First-principles data

* Ba2 Mo1 O8 W1 (I-4): PET-OMat-S (machine-learned potential) cell volume 421.4 Å³, number of formula units Z 2
* Ba1 Cl1 I1 (C2/m): r²SCAN+rVV10 unit-cell volume 496.3 Å³, number of formula units Z 4
* Br1 F2 K3 (Immm): r²SCAN unit cell volume 302.5 Å³, number of atoms in the cell 12
* strontium peroxide (C2/c): HSE06 volume of the conventional unit cell (12 atoms) 181.7 Å³, volume per atom 15.14 Å³
* Cs2RbK(TeO3)2 (P-3m1): r²SCAN unit cell volume 283.0 Å³, number of formula units Z 1, volume per atom 23.58 Å³
* Ge1 O2 Zn1 (P3m1): vdW-DF-C09 conventional cell volume (Z = 3) 168.2 Å³
* Al4 Ba1 Ni1 (Cmcm): r²SCAN cell volume 483.1 Å³, number of atoms in the cell 24, volume per atom 20.13 Å³
* Co3 Ir2 Ru1 (P3m1): PBE cell volume V 77.09 Å³, number of atoms in the cell 6
* stishovite (silicon dioxide) (P4_2/mnm): LDA unit cell volume 46.32 Å³, number of formula units Z 2, volume per atom 7.720 Å³
* Bi1 Cu3 S3 (P2_12_12_1): r²SCAN unit cell volume 538.2 Å³, number of formula units Z 4, volume per atom 19.22 Å³
* Al1 H6 Li2 Na1 (P-1): r²SCAN cell volume 197.2 Å³, number of formula units Z 2
* As3 Ga4 Sb1 (Pm): GFN1-xTB (tight binding) cell volume V 202.1 Å³, number of formula units Z 1
* N2 V1 W1 (P-6m2): r²SCAN volume of the conventional unit cell 37.61 Å³, number of atoms in the cell 4
* As1 Bi4 Ga1 In4 (Imm2): PET-OMat-S (machine-learned potential) volume of the conventional unit cell (20 atoms) 735.0 Å³
* La2 Ni2 O5 (P4_2/m): r²SCAN0 cell volume 233.6 Å³, number of formula units Z 2, volume per atom 12.98 Å³
* Sb2O5 (C2/c): vdW-DF3-opt2 unit cell volume (Z = 4) 329.6 Å³, volume per atom 11.77 Å³